First-principles data

Within r²SCAN, BaCa2Y6O12 [P-6] is found to have a nearest neighbours (Y–O) of 2.19 Å, a nearest neighbours (Ca–O) of 2.46 Å and a nearest neighbours (Ba–O) of 2.75 Å. Ge$_{5}$Rh$_{3}$Sc$_{2}$ [Cmc2$_{1}$, No. 36] was studied in r²SCAN, where its nearest neighbours (Rh–Ge) equals 2.40 Å, its nearest neighbours (Sc–Rh) equals 2.72 Å and its nearest neighbours (Sc–Ge) equals 2.81 Å. Within r²SCAN, Pu(BH4)2 [R-3m] is found to have a nearest neighbours (B–H) of 1.20 Å and a nearest neighbours (Pu–H) of 2.40 Å. Fe$_{3}$Li$_{5}$O$_{10}$Sn$_{2}$ [P$\bar{1}$, No. 2] was studied in r2SCAN+U, where its nearest neighbours (Fe–O) equals 2.02 Å, its nearest neighbours (Sn–O) equals 2.04 Å and its nearest neighbours (Li–O) equals 2.05 Å. AsSSc$_{4}$Te$_{2}$ [P2/m, No. 10] was studied in r²SCAN, where its nearest neighbours (Sc–S) equals 2.63 Å, its nearest neighbours (Sc–As) equals 2.67 Å and its nearest neighbours (Sc–Te) equals 2.97 Å. Within r²SCAN, La3Ni4Sn2 [C2/m] is found to have a nearest neighbours (Ni–Ni) of 2.48 Å, a nearest neighbours (Ni–Sn) of 2.57 Å and a nearest neighbours (La–Ni) of 2.75 Å. Within r²SCAN, AgPd$_{3}$Zn$_{4}$ [Pmmm, No. 47] is found to have a nearest neighbours (Pd–Zn) of 2.60 Å and a nearest neighbours (Ag–Zn) of 2.65 Å. Within r²SCAN, Cr$_{5}$Mo$_{11}$ [Pm, No. 6] is found to have a nearest neighbours (Cr–Cr) of 2.65 Å and a nearest neighbours (Mo–Cr) of 2.66 Å.